DFT results

According to HSEsol, Tl2GeO3 (C2/c) has a magnetic moment of 0.00 μB per formula unit.